Computed values

Calculations on CrRbS3V (No. 11) with r²SCAN yield a Curie Weiss temperature of -805 K.
With r²SCAN, we obtain for Ag2MnSnS4 (Pmn21) a Curie Weiss temperature of -34 K.
With r2SCAN+U, we obtain for MnO8RbW2 (No. 12) a Curie Weiss temperature of -18 K.
With r2SCAN+U, we obtain for K4MnO4 (P-1) a Curie Weiss temperature of 2.9 K.
Calculations on CsMnPaSe4 (No. 11) with r2SCAN+rVV10 yield a Curie Weiss temperature of 1.9 K.
Calculations on Na3Gd(BO3)2 (P21/c) with r²SCAN yield a Curie Weiss temperature of 0.062 K.
With r2SCAN+U, we obtain for InCrF4 (C2/c) a Curie Weiss temperature of -17 K.
With r2SCAN+U, we obtain for AgNiIrF6 (P-31c) a Curie Weiss temperature of -1.5 K.